Q: What does r²SCAN + spin-orbit coupling give for Ge<sub>5</sub>Te<sub>4</sub>Se [C2/m] (remark: The undoped crystal's own electrons and holes change the coefficient by 10 μV/K or more up to 10¹⁸ per cm³ at 300 K, up to 10¹⁹ at 600 K and up to 10²⁰ at 900 K, and the second set's often at heavier doping and lower temperature too. Those values hang on the gap, and on giving electrons and holes the same relaxation time. r2SCAN usually makes a gap too narrow. HSE06 gives these bands a gap of 0.28 eV)?
A: The largest principal value of the undoped σ/τ tensor at 300 K is 0.93 ×10¹⁸ per Ω m s, the largest principal value of the undoped σ/τ tensor at 600 K is 5.5 ×10¹⁸ per Ω m s, the largest principal value of the undoped σ/τ tensor at 900 K is 15 ×10¹⁸ per Ω m s, the second-highest principal conductivity over scattering time at 300 K without doping is 0.68 ×10¹⁸ per Ω m s, the second-highest principal conductivity over scattering time at 600 K without doping is 3.8 ×10¹⁸ per Ω m s and the second-highest principal conductivity over scattering time at 900 K without doping is 11 ×10¹⁸ per Ω m s.

Task: estimate the DFT-r2SCAN result for α-eucryptite (AlLiSiO<sub>4</sub>) [R3].
Answer: single-crystal elastic constant C15 1.4 GPa

Q: What does r²SCAN+rVV10 give for a film of Ti<sub>3</sub>AlC(100) [Pm-3m] on SrCaSi(001) [Pnma] (remark: this method failed a lab check: work of separation)?
A: The work of separation per unit area is 1.73 J m-2.

Q: What does r²SCAN+rVV10 give for a film of ZnGeAs<sub>2</sub>(110) [I-42d] on AgInS<sub>2</sub>(110) [I-42d]?
A: The work of separation per unit interface area is 1.39 J m-2, the smallest atom-to-atom distance between the two slabs is 2.30 Å and the interfacial dipole is -0.20 eV.

Task: estimate the DFT-r2SCAN result for Mo<sub>2</sub>Ti<sub>2</sub>C<sub>3</sub> [C2/m] (lattice parameters set to Ti<sub>2</sub>Cr<sub>2</sub>C<sub>3</sub> values) (remark: without LO-TO splitting).
Answer: highest-frequency Γ mode without LO–TO splitting 1016 cm-1

Q: What does DFT-r2SCAN give for Zn6Ga2Al [P-1]?
A: The C<sub>abs</sub>/V of a small sphere in water (400–700 nm) is 4.6 μm²/μm³ and the C<sub>abs</sub>/V of a small sphere in water (700–1350 nm) is 1.1 μm²/μm³.

Q: What does r²SCAN+D3(BJ) give for PtNa<sub>2</sub>I<sub>4</sub>Br<sub>2</sub> [P-1]?
A: The average Br nearest-neighbor distance is 2.506 Å.

Q: What does r²SCAN+rVV10 give for C<sub>6</sub>O<sub>3</sub>N<sub>6</sub> [P2<sub>1</sub>2<sub>1</sub>2<sub>1</sub>]?
A: The ρ<sub>calc</sub> is 1.60 g cm⁻³, the decomposition energy (negative if stable) is 260 meV atom⁻¹ and the cohesive energy per atom is 5.75 eV atom⁻¹.